Formula; Symmetry; Functional; Remark; Result
tetragonal NiFeSe2; P-4m2; LDA; not the ground state; net moment 1.61 μB per formula unit
tetragonal MgSc2Mn; P4/mmm; HSE06; -; magnetic moment per formula unit 3.45 μB
orthorhombic RuAl6; Cmcm; r2SCAN; -; net magnetic moment 0.00 μB/formula unit
trigonal CdMn2Br6; P-31m; HISS; other calculations of this phase find no net moment; magnetic moment 10.00 μB per formula unit
tetragonal RbCoO2; I-42d; r2SCAN+U; -; net magnetic moment per formula unit 0.00 μB
hexagonal TiMnInC; P63mc; PBEsol+SOC; another spin order may be lower; magnetic moment per formula unit 2.42 μB
monoclinic LiTa11Si24; C2; PBEsol; -; net magnetic moment per formula unit 0.00 μB
RbCo4Sb12; Im-3; r2SCAN+rVV10; -; magnetic moment 1.00 μB/formula unit
PrMg5Pt3; Amm2; r2SCAN; 4f moments left out; magnetic moment 0.00 μB per formula unit
rhombohedral SrSnSe2; R-3m; r2SCAN; -; total magnetic moment per formula unit 0.00 μB
Ca2FeSi3; P6/mmm; PBE; another spin order may be lower; total magnetic moment 2.74 μB per formula unit
trigonal TcPt3B; P3m1; r2SCAN; -; net moment 0.00 μB per formula unit
Si26C27P; F-43m; r2SCAN; -; total spin moment per formula unit 0.00 μB
SrSn3Se4; Pm-3m; r2SCAN+rVV10; -; net moment per formula unit 0.00 μB
cubic Na10GdSn12; I-43m; PBE+U; another spin order may be lower; magnetic moment per formula unit 7.18 μB
monoclinic Co3NiCu10; C2; HSE06; another spin order may be lower; total spin moment 5.92 μB per formula unit
trigonal Rb2PtBr6; P-3m1; r2SCAN+rVV10; -; total magnetic moment per formula unit 0.00 μB
CrO2H; R-3m; r2SCAN+U; -; net moment 0.00 μB per formula unit
tetragonal PaPdPN; P4/nmm; r2SCAN; -; total magnetic moment 0.00 μB/formula unit
cubic BaGd2O4; Fd-3m; r2SCAN; -; magnetic moment 0.00 μB/formula unit
Sr2ZnO2I2; C2/m; r2SCAN+rVV10; -; total magnetic moment per formula unit 0.00 μB
Ni5PdO8; Pmmm; r2SCAN; -; net moment 0.00 μB per formula unit
monoclinic Li3UO4; P2/c; PBEsol; another spin order may be lower; magnetic moment 1.00 μB/formula unit
WOsC; P63mc; r2SCAN; -; magnetic moment 0.00 μB per formula unit
Li2NiAl2O5; Cm; r2SCAN; -; total magnetic moment 2.0 μB/formula unit
rhombohedral KTaCl6; R-3; r2SCAN+rVV10; -; magnetic moment per formula unit 0.00 μB
hexagonal Ca2PtGe3; P6/mmm; r2SCAN; -; total magnetic moment per formula unit 0.00 μB
orthorhombic Co2SiO4; Pnma; HSEsol; -; total spin moment per formula unit 1.50 μB
orthorhombic Ni5Au3; Cmmm; PBEsol; another spin order may be lower; magnetic moment 2.13 μB/formula unit
triclinic Li4TiMo12S16; P-1; r2SCAN; -; total spin moment per formula unit 0.00 μB
orthorhombic Mg2VO3; Immm; MGGAC; -; net moment 0.00 μB/formula unit
tetragonal K3Mn2Cl7; I4/mmm; r2SCAN+U+rVV10; -; magnetic moment 0.00 μB per formula unit